First-principles data

Task: estimate the HSE06 + SOC result for MoZn7 [#225].
Answer: relaxation-time-normalized electrical conductivity of the undoped crystal at 300 K 460 ×10¹⁸ per Ω m s, relaxation-time-normalized electrical conductivity of the undoped crystal at 600 K 460 ×10¹⁸ per Ω m s and relaxation-time-normalized electrical conductivity of the undoped crystal at 900 K 460 ×10¹⁸ per Ω m s

Task: estimate the r²SCAN + SOC result for Au2O(SeO3)2 [#32] (remark: The undoped crystal's own electrons and holes change the coefficient by 10 μV/K or more up to 10¹⁸ per cm³ at 900 K, and the second set's often at heavier doping and lower temperature too. Those values hang on the gap, and on giving electrons and holes the same relaxation time. r2SCAN usually makes a gap too narrow. HSE06 gives these bands a gap of 3.03 eV; The holes are so heavy that they may hop rather than move in bands, which the calculation assumes).
Answer: relaxation-time-normalized electrical conductivity of the undoped crystal at 900 K 0.00033 ×10¹⁸ per Ω m s

Q: What does HSE06 + SOC give for ZnP4 [P41212]?
A: The relaxation-time-normalized electrical conductivity of the undoped crystal at 900 K is 0.0014 ×10¹⁸ per Ω m s.

Q: What does r²SCAN + SOC give for NaBa4CuO4(CO3)2 [#121]?
A: The a-axis electrical conductivity per relaxation time σ/τ of the undoped material at 900 K is 0.0011 ×10¹⁸ per Ω m s and the intrinsic σ/τ along c at 900 K is 5.7e-07 ×10¹⁸ per Ω m s.

Task: estimate the r²SCAN + SOC result for beta-AgVO3 [Cm] (remark: The holes are so heavy that they may hop rather than move in bands, which the calculation assumes).
Answer: σ/τ (undoped, best-conducting axis, 900 K) 0.00046 ×10¹⁸ per Ω m s, intrinsic conductivity per relaxation time σ/τ at 900 K along the second most conductive axis 0.00027 ×10¹⁸ per Ω m s and σ_3/τ (undoped, 900 K) 9.9e-05 ×10¹⁸ per Ω m s

Q: What does r²SCAN + SOC give for Cu2HgGeTeS3 [#8] (remark: The undoped crystal's own electrons and holes change the coefficient by 10 μV/K or more up to 10¹⁸ per cm³ at 300 K, up to 10¹⁹ at 600 K and up to 10²⁰ at 900 K, and the second set's often at heavier doping and lower temperature too. Those values, of which some even have their sign reversed, hang on the gap, and on giving electrons and holes the same relaxation time. r2SCAN usually makes a gap too narrow. HSE06 gives these bands a gap of 0.80 eV)?
A: The σ/τ (undoped, best-conducting axis, 300 K) is 0.045 ×10¹⁸ per Ω m s, the σ/τ (undoped, best-conducting axis, 600 K) is 0.72 ×10¹⁸ per Ω m s, the σ/τ (undoped, best-conducting axis, 900 K) is 2.7 ×10¹⁸ per Ω m s, the intrinsic conductivity per relaxation time σ/τ at 300 K along the second most conductive axis is 0.039 ×10¹⁸ per Ω m s, the intrinsic conductivity per relaxation time σ/τ at 600 K along the second most conductive axis is 0.65 ×10¹⁸ per Ω m s and the intrinsic conductivity per relaxation time σ/τ at 900 K along the second most conductive axis is 2.1 ×10¹⁸ per Ω m s.

Q: What does HSE06 + SOC give for Sc2TeS2 [#71]?
A: The relaxation-time-normalized electrical conductivity of the undoped crystal at 900 K is 0.00087 ×10¹⁸ per Ω m s.

Q: What does r²SCAN + SOC give for CuPt-ordered InAs0.5P0.5 (remark: The undoped crystal's own electrons and holes change the coefficient by 10 μV/K or more up to 10¹⁸ per cm³ at 600 K and up to 10¹⁹ at 900 K, and the second set's often at heavier doping and lower temperature too. Those values, of which some even have their sign reversed, hang on the gap, and on giving electrons and holes the same relaxation time. r2SCAN usually makes a gap too narrow. HSE06 gives these bands a gap of 0.74 eV)?
A: The relaxation-time-normalized electrical conductivity of the undoped crystal at 300 K is 0.00012 ×10¹⁸ per Ω m s, the relaxation-time-normalized electrical conductivity of the undoped crystal at 600 K is 0.031 ×10¹⁸ per Ω m s and the relaxation-time-normalized electrical conductivity of the undoped crystal at 900 K is 0.25 ×10¹⁸ per Ω m s.

Task: estimate the HSE06 + SOC result for ordered W0.5Mo0.5Se2 [#187].
Answer: relaxation-time-normalized electrical conductivity of the undoped crystal at 600 K 3.1e-05 ×10¹⁸ per Ω m s and relaxation-time-normalized electrical conductivity of the undoped crystal at 900 K 0.0040 ×10¹⁸ per Ω m s

Q: What does HSE06 + SOC give for Cd2ZnTe3 [#9]?
A: The σ/τ (undoped, best-conducting axis, 900 K) is 0.00044 ×10¹⁸ per Ω m s, the intrinsic conductivity per relaxation time σ/τ at 900 K along the second most conductive axis is 0.00044 ×10¹⁸ per Ω m s and the σ_3/τ (undoped, 900 K) is 0.00044 ×10¹⁸ per Ω m s.

Q: What does r²SCAN + SOC give for HgCd2Te3 [#9] (remark: The undoped crystal's own electrons and holes change the coefficient by 10 μV/K or more up to 10¹⁸ per cm³ at 600 K and up to 10¹⁹ at 900 K, and the second set's often at heavier doping and lower temperature too. Those values, of which some even have their sign reversed, hang on the gap, and on giving electrons and holes the same relaxation time. r2SCAN usually makes a gap too narrow. HSE06 gives these bands a gap of 0.72 eV)?
A: The relaxation-time-normalized electrical conductivity of the undoped crystal at 300 K is 0.00068 ×10¹⁸ per Ω m s, the relaxation-time-normalized electrical conductivity of the undoped crystal at 600 K is 0.072 ×10¹⁸ per Ω m s and the relaxation-time-normalized electrical conductivity of the undoped crystal at 900 K is 0.40 ×10¹⁸ per Ω m s.

Task: estimate the r²SCAN + SOC result for BiCuO2 [#12] (remark: The undoped crystal's own electrons and holes change the coefficient by 10 μV/K or more up to 10¹⁹ per cm³ at 900 K, and the second set's often at heavier doping and lower temperature too. Those values, of which some even have their sign reversed, hang on the gap, and on giving electrons and holes the same relaxation time. r2SCAN usually makes a gap too narrow. HSE06 gives these bands a gap of 1.86 eV).
Answer: σ/τ (undoped, best-conducting axis, 600 K) 0.0012 ×10¹⁸ per Ω m s, σ/τ (undoped, best-conducting axis, 900 K) 0.049 ×10¹⁸ per Ω m s, intrinsic conductivity per relaxation time σ/τ at 600 K along the second most conductive axis 0.0011 ×10¹⁸ per Ω m s, intrinsic conductivity per relaxation time σ/τ at 900 K along the second most conductive axis 0.043 ×10¹⁸ per Ω m s, σ_3/τ (undoped, 600 K) 0.00077 ×10¹⁸ per Ω m s and σ_3/τ (undoped, 900 K) 0.030 ×10¹⁸ per Ω m s

Task: estimate the r²SCAN + SOC result for ordered In0.5Ga0.5O [#166] (remark: The undoped crystal's own electrons and holes change the coefficient by 10 μV/K or more up to 10¹⁹ per cm³ at 300 K, up to 10²⁰ at 600 K and up to 10²⁰ at 900 K, and the second set's often at heavier doping and lower temperature too. Those values hang on the overlap, and on giving electrons and holes the same relaxation time. r2SCAN can close a real gap. HSE06 gives these bands a gap of 0.05 eV).
Answer: a-axis electrical conductivity per relaxation time σ/τ of the undoped material at 300 K 23 ×10¹⁸ per Ω m s, a-axis electrical conductivity per relaxation time σ/τ of the undoped material at 600 K 32 ×10¹⁸ per Ω m s, a-axis electrical conductivity per relaxation time σ/τ of the undoped material at 900 K 42 ×10¹⁸ per Ω m s, intrinsic σ/τ along c at 300 K 1.4 ×10¹⁸ per Ω m s, intrinsic σ/τ along c at 600 K 2.1 ×10¹⁸ per Ω m s and intrinsic σ/τ along c at 900 K 2.9 ×10¹⁸ per Ω m s

Q: What does r²SCAN + SOC give for SrRh2(SeO3)4 [#10]?
A: The relaxation-time-normalized electrical conductivity of the undoped crystal at 900 K is 0.00031 ×10¹⁸ per Ω m s.

Q: What does r²SCAN + SOC give for ScInSe2 [#166] (remark: The undoped crystal's own electrons and holes change the coefficient by 10 μV/K or more up to 10¹⁹ per cm³ at 600 K and up to 10¹⁹ at 900 K, and the second set's often at heavier doping and lower temperature too. Those values hang on the gap, and on giving electrons and holes the same relaxation time. r2SCAN usually makes a gap too narrow. HSE06 gives these bands a gap of 0.44 eV)?
A: The relaxation-time-normalized electrical conductivity of the undoped crystal at 300 K is 0.029 ×10¹⁸ per Ω m s, the relaxation-time-normalized electrical conductivity of the undoped crystal at 600 K is 0.79 ×10¹⁸ per Ω m s and the relaxation-time-normalized electrical conductivity of the undoped crystal at 900 K is 2.8 ×10¹⁸ per Ω m s.

Q: What does HSE06 + SOC give for Al2SiO [I-42d]?
A: The a-axis electrical conductivity per relaxation time σ/τ of the undoped material at 300 K is 11 ×10¹⁸ per Ω m s, the a-axis electrical conductivity per relaxation time σ/τ of the undoped material at 600 K is 14 ×10¹⁸ per Ω m s, the a-axis electrical conductivity per relaxation time σ/τ of the undoped material at 900 K is 19 ×10¹⁸ per Ω m s, the intrinsic σ/τ along c at 300 K is 7.9 ×10¹⁸ per Ω m s, the intrinsic σ/τ along c at 600 K is 11 ×10¹⁸ per Ω m s and the intrinsic σ/τ along c at 900 K is 14 ×10¹⁸ per Ω m s.

Task: estimate the r²SCAN + SOC result for Cu2CrS4 [#121] (remark: The undoped crystal's own electrons and holes change the coefficient by 10 μV/K or more up to 10¹⁹ per cm³ at 600 K and up to 10²⁰ at 900 K, and the second set's often at heavier doping and lower temperature too. Those values hang on the gap, and on giving electrons and holes the same relaxation time. r2SCAN usually makes a gap too narrow. HSE06 gives these bands a gap of 1.15 eV).
Answer: relaxation-time-normalized electrical conductivity of the undoped crystal at 300 K 0.0021 ×10¹⁸ per Ω m s, relaxation-time-normalized electrical conductivity of the undoped crystal at 600 K 0.26 ×10¹⁸ per Ω m s and relaxation-time-normalized electrical conductivity of the undoped crystal at 900 K 1.7 ×10¹⁸ per Ω m s

Task: estimate the r²SCAN + SOC result for NbO2 [P2/c] (remark: The undoped crystal's own electrons and holes change the coefficient by 10 μV/K or more up to 10²¹ per cm³ at 300 K, up to 10²¹ at 600 K and up to 10²¹ at 900 K, and the second set's often at heavier doping and lower temperature too. Those values, of which some even have their sign reversed, hang on the overlap, and on giving electrons and holes the same relaxation time. r2SCAN can close a real gap).
Answer: σ/τ (undoped, best-conducting axis, 300 K) 75 ×10¹⁸ per Ω m s, σ/τ (undoped, best-conducting axis, 600 K) 83 ×10¹⁸ per Ω m s, σ/τ (undoped, best-conducting axis, 900 K) 92 ×10¹⁸ per Ω m s, intrinsic conductivity per relaxation time σ/τ at 300 K along the second most conductive axis 38 ×10¹⁸ per Ω m s, intrinsic conductivity per relaxation time σ/τ at 600 K along the second most conductive axis 42 ×10¹⁸ per Ω m s and intrinsic conductivity per relaxation time σ/τ at 900 K along the second most conductive axis 48 ×10¹⁸ per Ω m s

Task: estimate the r²SCAN + SOC result for TiPdSi [Pnma] (remark: The undoped crystal's own electrons and holes change the coefficient by 10 μV/K or more up to 10²¹ per cm³ at 300 K, up to 10²¹ at 600 K and up to 10²¹ at 900 K, and the second set's often at heavier doping and lower temperature too. Those values hang on the overlap, and on giving electrons and holes the same relaxation time. HSE06 gives these bands no gap).
Answer: intrinsic σ/τ along c at 300 K 20 ×10¹⁸ per Ω m s, intrinsic σ/τ along c at 600 K 28 ×10¹⁸ per Ω m s and intrinsic σ/τ along c at 900 K 36 ×10¹⁸ per Ω m s

Task: estimate the r²SCAN + SOC result for ordered CuTe0.5Se1.5 [#9] (remark: The undoped crystal's own electrons and holes change the coefficient by 10 μV/K or more up to 10¹⁹ per cm³ at 600 K and up to 10²⁰ at 900 K, and the second set's often at heavier doping and lower temperature too. Those values hang on the gap, and on giving electrons and holes the same relaxation time. r2SCAN usually makes a gap too narrow. HSE06 gives these bands a gap of 0.97 eV).
Answer: σ/τ (undoped, best-conducting axis, 300 K) 0.00063 ×10¹⁸ per Ω m s, σ/τ (undoped, best-conducting axis, 600 K) 0.13 ×10¹⁸ per Ω m s, σ/τ (undoped, best-conducting axis, 900 K) 1.0 ×10¹⁸ per Ω m s, intrinsic conductivity per relaxation time σ/τ at 300 K along the second most conductive axis 0.00051 ×10¹⁸ per Ω m s, intrinsic conductivity per relaxation time σ/τ at 600 K along the second most conductive axis 0.099 ×10¹⁸ per Ω m s and intrinsic conductivity per relaxation time σ/τ at 900 K along the second most conductive axis 0.75 ×10¹⁸ per Ω m s

Task: estimate the HSE06 + SOC result for AlSiSe [#166].
Answer: relaxation-time-normalized electrical conductivity of the undoped crystal at 900 K 0.00020 ×10¹⁸ per Ω m s

Task: estimate the HSE06 + SOC result for Li2CdSn [#216].
Answer: relaxation-time-normalized electrical conductivity of the undoped crystal at 300 K 21 ×10¹⁸ per Ω m s, relaxation-time-normalized electrical conductivity of the undoped crystal at 600 K 27 ×10¹⁸ per Ω m s and relaxation-time-normalized electrical conductivity of the undoped crystal at 900 K 35 ×10¹⁸ per Ω m s

Task: estimate the r²SCAN + SOC result for HfBe5 [P6/mmm] (remark: The undoped crystal's own electrons and holes change the coefficient by 10 μV/K or more up to 10²¹ per cm³ at 300 K, up to 10²¹ at 600 K and up to 10²¹ at 900 K, and the second set's often at heavier doping and lower temperature too. Those values hang on the overlap, and on giving electrons and holes the same relaxation time. HSE06 gives these bands no gap).
Answer: a-axis electrical conductivity per relaxation time σ/τ of the undoped material at 300 K 290 ×10¹⁸ per Ω m s, a-axis electrical conductivity per relaxation time σ/τ of the undoped material at 600 K 290 ×10¹⁸ per Ω m s, a-axis electrical conductivity per relaxation time σ/τ of the undoped material at 900 K 300 ×10¹⁸ per Ω m s, intrinsic σ/τ along c at 300 K 290 ×10¹⁸ per Ω m s, intrinsic σ/τ along c at 600 K 290 ×10¹⁸ per Ω m s and intrinsic σ/τ along c at 900 K 300 ×10¹⁸ per Ω m s

Q: What does HSE06 + SOC give for alpha-TiNBr [#59]?
A: The a-axis electrical conductivity per relaxation time σ/τ of the undoped material at 900 K is 0.00073 ×10¹⁸ per Ω m s and the σ_bb/τ at zero doping and T = 900 K is 0.00056 ×10¹⁸ per Ω m s.

Task: estimate the r²SCAN + SOC result for ordered CdSnAs0.5P1.5 [#5] (remark: The undoped crystal's own electrons and holes change the coefficient by 10 μV/K or more up to 10¹⁸ per cm³ at 900 K, and the second set's often at heavier doping and lower temperature too. Those values hang on the gap, and on giving electrons and holes the same relaxation time. r2SCAN usually makes a gap too narrow. HSE06 gives these bands a gap of 0.99 eV).
Answer: relaxation-time-normalized electrical conductivity of the undoped crystal at 600 K 0.0078 ×10¹⁸ per Ω m s and relaxation-time-normalized electrical conductivity of the undoped crystal at 900 K 0.11 ×10¹⁸ per Ω m s

Q: What does r²SCAN + SOC give for TaTc [#221] (remark: The undoped crystal's own electrons and holes change the coefficient by 10 μV/K or more up to 10²¹ per cm³ at 300 K, up to 10²¹ at 600 K and up to 10²¹ at 900 K, and the second set's often at heavier doping and lower temperature too. Those values hang on the overlap, and on giving electrons and holes the same relaxation time. HSE06 gives these bands no gap)?
A: The relaxation-time-normalized electrical conductivity of the undoped crystal at 300 K is 560 ×10¹⁸ per Ω m s, the relaxation-time-normalized electrical conductivity of the undoped crystal at 600 K is 560 ×10¹⁸ per Ω m s and the relaxation-time-normalized electrical conductivity of the undoped crystal at 900 K is 560 ×10¹⁸ per Ω m s.

Q: What does HSE06 + SOC give for BaAl2Si2 [#62]?
A: The intrinsic σ/τ along c at 300 K is 4.0 ×10¹⁸ per Ω m s, the intrinsic σ/τ along c at 600 K is 5.9 ×10¹⁸ per Ω m s and the intrinsic σ/τ along c at 900 K is 8.3 ×10¹⁸ per Ω m s.

Task: estimate the r²SCAN + SOC result for Bi2Sn2Te5 [#164] (remark: The undoped crystal's own electrons and holes change the coefficient by 10 μV/K or more up to 10¹⁹ per cm³ at 300 K, up to 10²⁰ at 600 K and up to 10²⁰ at 900 K, and the second set's often at heavier doping and lower temperature too. Those values hang on the overlap, and on giving electrons and holes the same relaxation time. r2SCAN can close a real gap. HSE06 gives these bands no gap).
Answer: a-axis electrical conductivity per relaxation time σ/τ of the undoped material at 300 K 4.2 ×10¹⁸ per Ω m s, a-axis electrical conductivity per relaxation time σ/τ of the undoped material at 600 K 9.7 ×10¹⁸ per Ω m s, a-axis electrical conductivity per relaxation time σ/τ of the undoped material at 900 K 14 ×10¹⁸ per Ω m s, intrinsic σ/τ along c at 300 K 2.0 ×10¹⁸ per Ω m s, intrinsic σ/τ along c at 600 K 4.4 ×10¹⁸ per Ω m s and intrinsic σ/τ along c at 900 K 6.5 ×10¹⁸ per Ω m s

Q: What does r²SCAN + SOC give for ordered In1.5Ga0.5F3 [#69] (remark: The undoped crystal's own electrons and holes change the coefficient by 10 μV/K or more up to 10¹⁸ per cm³ at 900 K, and the second set's often at heavier doping and lower temperature too. Those values hang on the gap, and on giving electrons and holes the same relaxation time. r2SCAN usually makes a gap too narrow. HSE06 gives these bands a gap of 1.83 eV)?
A: The relaxation-time-normalized electrical conductivity of the undoped crystal at 900 K is 0.0049 ×10¹⁸ per Ω m s.

Task: estimate the r²SCAN + SOC result for RbAuTe [#51] (remark: The undoped crystal's own electrons and holes change the coefficient by 10 μV/K or more up to 10¹⁸ per cm³ at 900 K, and the second set's often at heavier doping and lower temperature too. Those values hang on the gap, and on giving electrons and holes the same relaxation time. r2SCAN usually makes a gap too narrow. HSE06 gives these bands a gap of 1.40 eV).
Answer: a-axis electrical conductivity per relaxation time σ/τ of the undoped material at 600 K 0.00045 ×10¹⁸ per Ω m s, a-axis electrical conductivity per relaxation time σ/τ of the undoped material at 900 K 0.026 ×10¹⁸ per Ω m s, σ_bb/τ at zero doping and T = 600 K 8.1e-05 ×10¹⁸ per Ω m s, σ_bb/τ at zero doping and T = 900 K 0.0045 ×10¹⁸ per Ω m s, intrinsic σ/τ along c at 600 K 9.1e-05 ×10¹⁸ per Ω m s and intrinsic σ/τ along c at 900 K 0.0056 ×10¹⁸ per Ω m s

Q: What does HSE06 + SOC give for ordered Hf0.5Ti0.5S2 [#10]?
A: The σ/τ (undoped, best-conducting axis, 600 K) is 0.00040 ×10¹⁸ per Ω m s, the σ/τ (undoped, best-conducting axis, 900 K) is 0.027 ×10¹⁸ per Ω m s, the intrinsic conductivity per relaxation time σ/τ at 600 K along the second most conductive axis is 0.00035 ×10¹⁸ per Ω m s, the intrinsic conductivity per relaxation time σ/τ at 900 K along the second most conductive axis is 0.021 ×10¹⁸ per Ω m s, the σ_3/τ (undoped, 600 K) is 0.00029 ×10¹⁸ per Ω m s and the σ_3/τ (undoped, 900 K) is 0.020 ×10¹⁸ per Ω m s.

Q: What does HSE06 + SOC give for TiBe [Pm-3m]?
A: The relaxation-time-normalized electrical conductivity of the undoped crystal at 300 K is 140 ×10¹⁸ per Ω m s, the relaxation-time-normalized electrical conductivity of the undoped crystal at 600 K is 140 ×10¹⁸ per Ω m s and the relaxation-time-normalized electrical conductivity of the undoped crystal at 900 K is 150 ×10¹⁸ per Ω m s.